DFT results

CdCr2Se3S [Imm2]; r2SCAN meta-GGA; minimum chromium–sulfur bond distance d_min: 2.45 Å; minimum cadmium–sulfur bond distance d_min: 2.54 Å; minimum chromium–selenium bond distance d_min: 2.54 Å; minimum cadmium–selenium bond distance d_min: 2.58 Å
PbTe [Cmcm]; r2SCAN+rVV10; layer thickness between outermost atomic planes: 3.27 Å; bulk interlayer spacing: 6.35 Å; shortest interlayer contact: 4.03 Å
V3Cr2 [I4/mmm]; r2SCAN meta-GGA; R at λ = 450 nm: 56 %; R at λ = 550 nm: 57 %; R at λ = 633 nm: 57 %; R at λ = 650 nm: 57 %
Ni3Ge2 [R-3m]; r2SCAN meta-GGA; principal EFG component Vzz at the Ni site: -3.80 ×10²¹ V/m²; EFG asymmetry parameter η at the Ni site: 0.21; magnitude of the Ni quadrupole coupling constant: 14.9 MHz; maximum nickel nuclear quadrupole resonance (NQR) frequency: 7.50 MHz
Ba4Mn3PuO12 [C2/m]; r2SCAN+U; effective mass of holes in the b direction: 2.7 m_0; hole effective mass at 8° from the a axis: 27 m_0
CrMoF6 [R-3]; r2SCAN+U; K0: 32 GPa
TaRh2Cu [Fm-3m]; r2SCAN meta-GGA (remark: metallic, and in good metals electrons carry most of the heat); Pugh's ratio B/G: 3.94; compressional wave velocity: 5.01 km/s; shear wave velocity: 2.18 km/s; mean sound speed: 2.46 km/s; θD: 303 K; κ_min: 0.89 W/m·K
TaCoMo [P-4m2], 2 + 2 superlattice; MS-B86bl (remark: doubtful: it includes the strain energy of another functional's geometry); enthalpy of formation: 0.0 eV per atom